Compound	Symmetry	Functional	Result	observed
Ag3OsBr8	C222	r2SCAN+rVV10	energy above hull 22 meV/atom; cohesive energy 2.80 eV/atom; states at Fermi level 0.35 per eV per atom; unenhanced Sommerfeld coefficient 9.8 mJ/(mol K²); density 5.76 g/cm³; formation energy with spin-orbit coupling -0.306 eV/atom	-
CoSbSe	P2/m	DFT-r2SCAN	energy above hull 122 meV/atom; cohesive energy 3.44 eV/atom; states at Fermi level 0.44 per eV per atom; unenhanced Sommerfeld coefficient 3.09 mJ/(mol K²); density 7.62 g/cm³; formation energy with spin-orbit coupling -0.177 eV/atom	CoSbSe (marcasite type, Pnnm): density = 7.68 g/cm³ (298 K, X-ray density)
Fe2Ni	Immm	DFT-r2SCAN	energy above hull 38 meV/atom; cohesive energy 4.70 eV/atom; states at Fermi level 0.53 per eV per atom; unenhanced Sommerfeld coefficient 3.72 mJ/(mol K²); density 8.16 g/cm³	-
TiTaNb4	C2/m	DFT-r2SCAN	energy above hull 30 meV/atom; cohesive energy 6.37 eV/atom; states at Fermi level 1.57 per eV per atom; unenhanced Sommerfeld coefficient 22.26 mJ/(mol K²); density 9.31 g/cm³; formation energy with spin-orbit coupling 0.026 eV/atom	-
Zr2Ni2Zn3	C2/m	DFT-r2SCAN	energy above hull 60 meV/atom; cohesive energy 3.94 eV/atom; states at Fermi level 0.50 per eV per atom; unenhanced Sommerfeld coefficient 8.26 mJ/(mol K²); density 7.67 g/cm³	-
AlGe	Cmc21	DFT-r2SCAN	energy above hull 70 meV/atom; cohesive energy 3.67 eV/atom; states at Fermi level 0.14 per eV per atom; unenhanced Sommerfeld coefficient 0.66 mJ/(mol K²); density 3.83 g/cm³	-
V4InGeC2	P-6m2	DFT-r2SCAN	energy above hull 23 meV/atom; cohesive energy 5.51 eV/atom; states at Fermi level 0.52 per eV per atom; unenhanced Sommerfeld coefficient 9.76 mJ/(mol K²); density 6.91 g/cm³	-
Nb2CoIr5	Amm2	DFT-r2SCAN	energy above hull 8 meV/atom; cohesive energy 7.23 eV/atom; states at Fermi level 0.39 per eV per atom; unenhanced Sommerfeld coefficient 7.44 mJ/(mol K²); density 17.26 g/cm³; formation energy with spin-orbit coupling -0.576 eV/atom	-
La2NiCu5	Cmcm	DFT-r2SCAN	energy above hull 69 meV/atom; cohesive energy 4.12 eV/atom; states at Fermi level 0.51 per eV per atom; unenhanced Sommerfeld coefficient 9.68 mJ/(mol K²); density 7.63 g/cm³	-
CuAg12In3	P4/mmm	DFT-r2SCAN	energy above hull 35 meV/atom; cohesive energy 2.85 eV/atom; states at Fermi level 0.26 per eV per atom; unenhanced Sommerfeld coefficient 9.9 mJ/(mol K²); density 9.96 g/cm³	-
Ba2Mg4Zn3Ga	P-4m2	DFT-r2SCAN	energy above hull 83 meV/atom; cohesive energy 1.97 eV/atom; states at Fermi level 0.56 per eV per atom; unenhanced Sommerfeld coefficient 13.2 mJ/(mol K²); density 4.02 g/cm³	-
SrMnN3	Cmcm	DFT-r2SCAN	energy above hull 65 meV/atom; cohesive energy 4.49 eV/atom; states at Fermi level 0.26 per eV per atom; unenhanced Sommerfeld coefficient 3.10 mJ/(mol K²); density 4.50 g/cm³	-